Within r²SCAN, SrGeN2 (#61) is found to have a unit cell volume (64 atoms) of 924.8 Å³ and a volume per atom of 14.45 Å³.
In2AlSb3 (I-4m2) was studied in r2SCAN+rVV10, where its unit cell volume (Z = 2) equals 392.6 Å³ and its volume per atom equals 32.72 Å³.
strontium orthogermanate (Sr2GeO4) (#40) was studied in PBEsol+D3(BJ), where its volume of the unit cell equals 414.8 Å³, its number of atoms in the cell equals 28 and its volume per atom equals 14.81 Å³.
Mo6Sn2O (molybdenum tin oxide) (#225) was studied in GGA-PBEsol, where its unit cell volume (Z = 4) equals 548.6 Å³ and its volume per atom equals 15.24 Å³.
Ti5MoSi4 (titanium molybdenum silicide) (#83) was studied in PET-OMat-S (machine-learned potential), where its unit-cell volume equals 150.9 Å³ and its number of formula units Z equals 1.
Within GGA-PBEsol, HfW2CrN2 (P4mm) is found to have a unit-cell volume (Z = 1) of 69.86 Å³.
Within GGA-PBEsol, Ti3Fe2Ga (P4/mmm) is found to have a unit cell volume (6 atoms) of 79.94 Å³.
LaY3Se8 (lanthanum yttrium selenide) (#8) was studied in HSE, where its unit cell volume (Z = 2) equals 658.5 Å³.
La2Ru4ZnSn3 (P-4m2) was studied in PET-OMat-S (machine-learned potential), where its unit cell volume equals 216.7 Å³ and its number of formula units Z equals 1.
BaMg2Sb2 (P-3m1) was studied in GGA-PBE, where its cell volume (Z = 1) equals 164.8 Å³.
Within HSE, lanthanum cobaltite (LaCoO3) (#167) is found to have a conventional cell volume (hexagonal axes, Z = 6) of 326.4 Å³.
Within GGA-PBEsol, AgAlTe2O8 (P2/c) is found to have a unit cell volume (Z = 2) of 278.8 Å³.
Within r²SCAN, intermetallic Hf2Ag7 (#139) is found to have a cell volume V of 331.2 Å³ and a number of atoms in the cell of 18.
gurimite (barium orthovanadate) was studied in r²SCAN, where its cell volume (hexagonal axes) equals 619.6 Å³, its number of atoms in the cell equals 39 and its volume per atom equals 15.89 Å³.
CaNi8F24 (calcium nickel fluoride) (#200) was studied in r²SCAN, where its unit cell volume equals 384.8 Å³, its number of atoms in the cell equals 33 and its volume per atom equals 11.66 Å³.
Within r²SCAN, Sr2Hf7O16 (R-3) is found to have a conventional cell volume (hexagonal axes) of 939.0 Å³, a number of atoms in the cell of 75 and a volume per atom of 12.52 Å³.
berthierite (FeSb2S4) was studied in r²SCAN, where its unit cell volume (28 atoms) equals 625.8 Å³.
Cu2HgSn2O4 (copper mercury tin oxide) (#6) was studied in r2SCAN+rVV10, where its unit cell volume equals 968.4 Å³ and its number of formula units Z equals 8.
Within GGA-PBE, Pb2ZnS2Se (P3m1) is found to have a unit cell volume of 152.7 Å³ and a number of formula units Z of 1.
LiRh2NiC (lithium rhodium nickel carbide) (#123) was studied in r²SCAN, where its unit cell volume (Z = 1) equals 59.42 Å³.
Within PET-OMAD-S (machine-learned potential), intermetallic Ir6Cu3MgZn2 (#35) is found to have a unit cell volume of 326.1 Å³, a number of atoms in the cell of 24 and a volume per atom of 13.59 Å³.
Cs3CeF6 (Fm-3m) was studied in r²SCAN, where its unit cell volume equals 1052 Å³ and its number of formula units Z equals 4.
NaCuS (sodium copper sulfide) (#194) was studied in vdW-DF2, where its unit cell volume (6 atoms) equals 116.5 Å³.
MgB2Se4 (#87) was studied in GGA-PBEsol, where its volume of the unit cell (Z = 2) equals 277.3 Å³.
intermetallic TaGa2 (#123) was studied in TPSS, where its unit cell volume (Z = 1) equals 61.11 Å³.
Mg3ZnS2Se2 (R3m) was studied in r2SCAN+D3(BJ), where its volume of the unit cell (hexagonal axes) equals 557.0 Å³ and its number of formula units Z equals 3.
Within r2SCAN+U, Ni2Sc2O5 (nickel scandium oxide) (#5) is found to have a conventional cell volume (Z = 4) of 393.5 Å³.
Within HSE, SnGeO4 (#65) is found to have a unit cell volume (12 atoms) of 127.3 Å³ and a volume per atom of 10.61 Å³.
Rh2Pt7 (Fmmm) was studied in HSE, where its unit cell volume equals 532.1 Å³ and its number of formula units Z equals 4.
Within r2SCAN+rVV10, AlSnO2 (aluminum tin oxide) (#1) is found to have a conventional cell volume (Z = 16) of 873.6 Å³.
Within r²SCAN, intermetallic BaPd (#221) is found to have a cell volume V of 58.06 Å³ and a number of atoms in the cell of 2.
zincblende aluminum phosphide (#216) was studied in r2SCAN+D3(BJ), where its volume of the conventional unit cell equals 162.7 Å³, its number of atoms in the cell equals 8 and its volume per atom equals 20.34 Å³.